{"compound": "Li2Ge3I8", "space_group": "C2/m", "method": "r2SCAN+rVV10", "mean atomic volume [Å³/atom]": 33.1}
{"compound": "C5H4N2O3Te2", "space_group": "P-1", "system": "at 2 GPa", "method": "r2SCAN+D3(BJ)", "mean atomic volume [Å³/atom]": 11.9}
{"compound": "Ga4Au3ScLa2", "space_group": "P-4m2", "method": "r2SCAN", "mean atomic volume [Å³/atom]": 21.4}
{"compound": "GaAl4As5", "space_group": "Cm", "method": "PBEsol", "mean atomic volume [Å³/atom]": 22.8}